Calculations on orthorhombic YAuAl in Pnma with r²SCAN yield a volumetric mass density of 8.35 g cm⁻³, a cohesive energy Ec of 4.60 eV atom⁻¹ and a density of states at the Fermi energy of 0.51 per eV per atom.
Calculations on SbAs3S6 in P-1 with r²SCAN+rVV10 yield a volumetric mass density of 3.68 g cm⁻³, a decomposition energy (negative if stable) of 10 meV/atom and a cohesive energy Ec of 3.24 eV atom⁻¹.